Simulation summary

Ba5N6Si2 (space group No. 19), Al incorporated on the Si sublattice, 4a site at (0.19, 0.38, 0.15); hybrid DFT (HSE06); acceptor ionization energy (1-/0) 0.54 eV; (1-/0) defect level below the bottom of the conduction band 1.94 eV
MgHgSe2 (space group P3m1), Li on Hg's site; hybrid DFT (HSE06); (1-/1+) defect level above the top of the valence band 0.25 eV; (1-/1+) defect level below the bottom of the conduction band 0.90 eV
rutile SnO2 (space group P42/mnm), F on O's site next to a vacancy of O; hybrid DFT (HSE06); (1+/3+) defect level above the top of the valence band 1.98 eV; (1+/3+) defect level below the bottom of the conduction band 0.86 eV
luzonite-type In0.25Ga0.75As, As self-interstitial; hybrid DFT (HSE06); (0/1+) defect level above the top of the valence band 1.00 eV; donor ionization energy (0/1+) 0.00 eV
CdCu2GeS3Te (space group No. 8), F incorporated on the S sublattice, 2a site at (0.88, 0, 0.73); r²SCAN with HSE06 band edges; (1-/1+) defect level above the top of the valence band 0.64 eV; (1-/1+) defect level below the bottom of the conduction band 0.57 eV
amorphous HfO2, Pb on Hf's site, mean over sites; hybrid DFT (HSE06) (remark: this method failed its lab check; a learned potential made the glass); (0/1+) defect level above the top of the valence band 0.79 eV; donor ionization energy (0/1+) 4.86 eV; acceptor ionization energy (1-/0) 2.85 eV; (1-/0) defect level below the bottom of the conduction band 2.80 eV; (2-/1-) defect level above the top of the valence band 2.18 eV; (2-/1-) defect level below the bottom of the conduction band 3.48 eV
silver nitrate (space group No. 161), F incorporated on the O sublattice; DD-RSH-CAM (remark: further charges may be stable); (1-/1+) defect level above the top of the valence band 2.67 eV; (1-/1+) defect level below the bottom of the conduction band 3.25 eV
hexagonal lanthanum oxide (space group No. 164), N incorporated on the O sublattice neighboring Al incorporated on the La sublattice; DFT (r2SCAN) (remark: the host may rearrange around Al_La–N_O(+7); Al_La–N_O(+7) may not be converged; Al_La–N_O(+5) may not be converged); (5+/7+) defect level above the top of the valence band -0.21 eV
galena (lead sulfide) (space group No. 225), Pb monovacancy; hybrid DFT (HSE06); acceptor ionization energy (1-/0) 0.00 eV; (1-/0) defect level below the bottom of the conduction band 0.81 eV; (2-/1-) defect level above the top of the valence band 0.00 eV; (2-/1-) defect level below the bottom of the conduction band 0.81 eV
silicon-I, substitutional Zn neighboring substitutional Te; hybrid DFT (HSE06); (0/1+) defect level above the top of the valence band 0.03 eV; donor ionization energy (0/1+) 1.12 eV
lanthanum orthoantimonate (space group No. 14), Sb self-interstitial; r²SCAN with HSE06 band edges (remark: further charges may be stable); (3+/5+) defect level above the top of the valence band 1.79 eV; (3+/5+) defect level below the bottom of the conduction band 3.17 eV; (2+/3+) defect level above the top of the valence band 3.63 eV; (2+/3+) defect level below the bottom of the conduction band 1.33 eV; (1+/2+) defect level above the top of the valence band 3.66 eV; (1+/2+) defect level below the bottom of the conduction band 1.30 eV
In2Se4Sr (space group No. 70), In-on-Sr antisite, 16f site, fractional coordinates 0.12, 0.37, 0.12; DD-RSH-CAM (remark: further charges may be stable); (0/1+) defect level above the top of the valence band 1.19 eV; donor ionization energy (0/1+) 1.83 eV; acceptor ionization energy (1-/0) 1.55 eV; (1-/0) defect level below the bottom of the conduction band 1.47 eV
amorphous InGaZnO4, Ce on In's site, mean over sites; DFT (r2SCAN) (remark: the same calculation in HSE06 failed its lab check; a learned potential made the glass); (0/1+) defect level above the top of the valence band 1.78 eV
Al2Ge2O7 (space group No. 15), Al monovacancy; hybrid DFT (HSE06) (remark: further charges may be stable); (1+/2+) defect level above the top of the valence band 0.83 eV; (1+/2+) defect level below the bottom of the conduction band 4.79 eV; (2-/1+) defect level above the top of the valence band 2.18 eV; (2-/1+) defect level below the bottom of the conduction band 3.44 eV; (3-/2-) defect level above the top of the valence band 3.56 eV; (3-/2-) defect level below the bottom of the conduction band 2.06 eV
zinc oxide (space group No. 216), C incorporated on the O sublattice; hybrid DFT (HSE06); (0/1+) defect level above the top of the valence band 1.16 eV; donor ionization energy (0/1+) 1.24 eV; acceptor ionization energy (1-/0) 2.26 eV; (1-/0) defect level below the bottom of the conduction band 0.14 eV
BF3Mg3O3 (space group No. 176), Cl incorporated on the O sublattice; DD-RSH-CAM; (1-/1+) defect level above the top of the valence band 7.64 eV; (1-/1+) defect level below the bottom of the conduction band 3.08 eV
ordered Ga0.5Al0.5Sb (space group No. 115), H interstitial defect; r²SCAN+rVV10 with HSE06 band edges; (1-/1+) defect level above the top of the valence band 0.41 eV; (1-/1+) defect level below the bottom of the conduction band 0.68 eV
N3ScW (space group No. 161), N self-interstitial; DD-RSH-CAM (remark: further charges may be stable); (1+/5+) defect level above the top of the valence band 1.75 eV; (1+/5+) defect level below the bottom of the conduction band 0.64 eV; (1-/1+) defect level above the top of the valence band 1.87 eV; (1-/1+) defect level below the bottom of the conduction band 0.52 eV
h-boron nitride (space group No. 194), Al incorporated on the B sublattice; DD-RSH-CAM (remark: further charges may be stable); (0/1+) defect level above the top of the valence band 0.65 eV; donor ionization energy (0/1+) 6.09 eV; (2-/0) defect level above the top of the valence band 5.80 eV; (2-/0) defect level below the bottom of the conduction band 0.93 eV
Ga2S4Te (space group No. 87), Cl incorporated on the S sublattice; DD-RSH-CAM; (1-/1+) defect level above the top of the valence band 1.66 eV; (1-/1+) defect level below the bottom of the conduction band 1.12 eV
CaAl2Si2-type As2BaMg2, Cr incorporated on the Mg sublattice; hybrid DFT (HSE06); (0/1+) defect level above the top of the valence band 0.33 eV; donor ionization energy (0/1+) 1.34 eV; acceptor ionization energy (1-/0) 1.08 eV; (1-/0) defect level below the bottom of the conduction band 0.59 eV
N3Sr2Ta (space group No. 15), Ta self-interstitial; r²SCAN with HSE06 band edges; (3+/5+) defect level above the top of the valence band 1.20 eV; (3+/5+) defect level below the bottom of the conduction band 2.31 eV; (2+/3+) defect level above the top of the valence band 1.91 eV; (2+/3+) defect level below the bottom of the conduction band 1.60 eV; (1+/2+) defect level above the top of the valence band 1.95 eV; (1+/2+) defect level below the bottom of the conduction band 1.56 eV
calcium magnesium pyrophosphate (space group No. 2), F incorporated on the O sublattice, Wyckoff position 2i (0.37, 0.1, 0.66); r²SCAN with HSE06 band edges; (1-/1+) defect level above the top of the valence band 4.63 eV; (1-/1+) defect level below the bottom of the conduction band 2.59 eV
ordered Ga0.125Al0.875N (space group No. 8), Mg incorporated on the Ga sublattice; r²SCAN with HSE06 band edges (remark: further charges may be stable); acceptor ionization energy (1-/0) 1.03 eV; (1-/0) defect level below the bottom of the conduction band 4.20 eV
spinel zinc indate, H interstitial defect; r²SCAN with HSE06 band edges; (0/1+) defect level above the top of the valence band 2.92 eV; donor ionization energy (0/1+) 0.03 eV
cesium hexafluorozirconate (space group No. 164), Sc incorporated on the Zr sublattice; hybrid DFT (HSE06) (remark: further charges may be stable); acceptor ionization energy (1-/0) 2.12 eV; (1-/0) defect level below the bottom of the conduction band 7.10 eV
antiferrodistortive strontium titanate, H interstitial defect; hybrid DFT (HSE06) (remark: By its imaginary polar vibration the perfect crystal would distort at 0 K, and these numbers are for the undistorted form); (0/1+) defect level above the top of the valence band 3.39 eV; donor ionization energy (0/1+) 0.00 eV
orthorhombic silicon diselenide (space group No. 72), N incorporated on the Se sublattice; hybrid DFT (HSE06) (remark: further charges may be stable); (0/1+) defect level above the top of the valence band 0.32 eV; donor ionization energy (0/1+) 2.38 eV; acceptor ionization energy (1-/0) 0.71 eV; (1-/0) defect level below the bottom of the conduction band 1.99 eV
orthorhombic strontium hafnate (space group No. 62), Cl incorporated on the O sublattice, 4c site (0.48, 0.25, 0.57); hybrid DFT (HSE06); (0/1+) defect level above the top of the valence band 5.85 eV; donor ionization energy (0/1+) 0.01 eV
AgCd2InSe4 (space group No. 121), Sr incorporated on the Ag sublattice; hybrid DFT (HSE06); (0/1+) defect level above the top of the valence band 1.18 eV; donor ionization energy (0/1+) 0.01 eV
Ag10O13Si4 (space group No. 2), Cl incorporated on the O sublattice, Wyckoff position 2i (0.18, 0.12, 0.22); r²SCAN with HSE06 band edges (remark: further charges may be stable); (0/1+) defect level above the top of the valence band 1.58 eV; donor ionization energy (0/1+) 0.05 eV
β-gallium oxide, H interstitial defect neighboring Zn incorporated on the Ga sublattice; DFT (r2SCAN); (0/1+) defect level above the top of the valence band 0.03 eV